Task: estimate the r²SCAN result for C<sub>4</sub>ScTi<sub>3</sub> in Pm-3m, no. 221.
Answer: unit cell volume (8 atoms) 85.44 Å³ and volume per atom 10.68 Å³

Q: What does PET-OMAD-S (machine-learned potential) give for YMoN3 in P21/m?
A: The unit cell volume is 151.4 Å³ and the number of formula units Z is 2.

Q: What does r²SCAN give for BiCu<sub>2</sub>O<sub>3</sub> in P2<sub>1</sub>/c, no. 14?
A: The unit cell volume (24 atoms) is 327.1 Å³.

Task: estimate the PET-OMat-S (machine-learned potential) result for CoSbSn in F-43m, no. 216.
Answer: unit cell volume (Z = 4) 243.8 Å³ and volume per atom 20.32 Å³

Task: estimate the r²SCAN result for SiTa in Cmcm, no. 63.
Answer: unit cell volume 120.8 Å³, number of formula units Z 4 and volume per atom 15.10 Å³

Task: estimate the HSE06 result for Ga<sub>2</sub>S<sub>4</sub>Zn in P-42m, no. 111.
Answer: unit cell volume 146.6 Å³, number of formula units Z 1 and volume per atom 20.94 Å³

Task: estimate the N12 result for W3Co3Al2 in R32.
Answer: unit cell volume (hexagonal axes, Z = 3) 319.2 Å³

Q: What does r²SCAN give for RbSb in P212121?
A: The unit cell volume is 695.5 Å³ and the number of formula units Z is 8.

Q: What does r²SCAN+U give for AlMn<sub>2</sub>O<sub>6</sub>Os in P2<sub>1</sub>/c, no. 14?
A: The unit cell volume is 199.6 Å³ and the number of atoms in the cell is 20.

Q: What does PBE give for GePt<sub>4</sub>Si in P-6m2, no. 187?
A: The unit cell volume (6 atoms) is 93.49 Å³.

Task: estimate the PET-MAD-S 1.6 (machine-learned potential) result for LiNaRaSnTe<sub>4</sub> in I-4, no. 82.
Answer: unit cell volume (Z = 2) 589.9 Å³

Q: What does SevenNet-l3i5 (machine-learned potential) give for NbFe in Pm-3m?
A: The unit cell volume is 28.56 Å³ and the number of atoms in the cell is 2.

Q: What does r²SCAN+D3 give for CoP<sub>2</sub> in P2<sub>1</sub>/c, no. 14?
A: The unit cell volume (12 atoms) is 152.6 Å³.

Q: What does MACE-MPA-0 (machine-learned potential) give for Cd<sub>2</sub>Pb<sub>3</sub>SnTe<sub>6</sub> in P3m1, no. 156?
A: The unit cell volume (12 atoms) is 391.4 Å³.

Task: estimate the r²SCAN+U result for Ca<sub>3</sub>LiO<sub>5</sub>V in C2, no. 5.
Answer: unit cell volume (Z = 4) 488.4 Å³

Task: estimate the LDA result for Hg<sub>2</sub>SSe in Cm, no. 8.
Answer: unit cell volume 422.6 Å³, number of atoms in the cell 16 and volume per atom 26.41 Å³

Task: estimate the r²SCAN result for Nb<sub>3</sub>Pt<sub>4</sub> in I4/mmm, no. 139.
Answer: unit cell volume 232.3 Å³ and number of formula units Z 2

Task: estimate the r²SCAN result for Sr3Ag2Fe2O5Se2 in I4/mmm.
Answer: unit cell volume (Z = 2) 451.1 Å³

Task: estimate the PBEsol result for C<sub>6</sub>Nb<sub>5</sub> in P6<sub>3</sub>/mcm, no. 193.
Answer: unit cell volume 257.9 Å³ and number of atoms in the cell 22

Q: What does r²SCAN give for Au<sub>2</sub>LaSi<sub>2</sub> in I4/mmm, no. 139?
A: The unit cell volume is 195.9 Å³ and the number of formula units Z is 2.

Task: estimate the SevenNet-l3i5 (machine-learned potential) result for Ba<sub>3</sub>OSi in Pm-3m, no. 221.
Answer: unit cell volume 160.0 Å³ and number of formula units Z 1

Task: estimate the r²SCAN result for Ir3CuGa4 in I4/mmm.
Answer: unit cell volume 221.3 Å³ and number of formula units Z 2

Q: What does PET-OMAD-S (machine-learned potential) give for HfZrRu2P2 in P-4m2?
A: The unit cell volume is 103.3 Å³ and the number of atoms in the cell is 6.

Task: estimate the PET-OMAD-S (machine-learned potential) result for Cd<sub>2</sub>Se<sub>2</sub>Te<sub>3</sub>Zn<sub>3</sub> in R3m, no. 160.
Answer: unit cell volume (hexagonal axes) 842.9 Å³, number of formula units Z 3 and volume per atom 28.10 Å³